Within DFT-r2SCAN, the (210) surface of PtAsP (space group P213) (ending in As over half a plane of Pt and P) is found to have a work function of 4.9 eV.
Within DFT-r2SCAN, the (100) La$_{2}$PdCu surface (space group Amm2) (top layer LaPd, then LaCu) is found to have a work function of 3.0 eV.
the (110) antiperovskite Fe$_{3}$SnC surface (space group Pm-3m) was studied in DFT-r2SCAN, where its work function equals 4.3 eV.
The (310) surface of SrPd2Au4 (space group I4/mmm) was studied in DFT-r2SCAN, where its work function equals 4.0 eV.
Within DFT-HSE06, the (101) RhCo$_{4}$Al$_{5}$ surface (space group P4/mmm) (11.2 Å film) (remark: doubtful) is found to have a work function of 4.1 eV.
The (100) surface of MoP2 (space group Cmc21) (6.2 Å film) was studied in DFT (LDA), where its work function equals 4.6 eV.
Within DFT-r2SCAN, the (100) NiPd$_{3}$ surface (space group P4/mmm) (top layer 2 Pd, then NiPd) is found to have a work function of 4.6 eV.
A two-dimensional crystal of Ni$_{2}$AsSe$_{2}$ (two layers, turned 180°, Se over Se) was studied in MVS, where its work function equals 5.7 eV.
Within DFT-r2SCAN, the (100) surface of Co2P (space group Pnma) is found to have a work function of 4.2 eV.
The (101) surface of HfNb2Re (space group Immm) was studied in DFT-r2SCAN, where its work function equals 3.7 eV.
Within r²SCAN+rVV10, the (111) surface of Cu3TaTe4 (space group P-43m) (ending in 3 Cu over 3 Te) is found to have a work function of 5.5 eV.
Within DFT-r2SCAN, the (211) surface of MgPd8 (space group I4/mmm) is found to have a work function of 4.7 eV.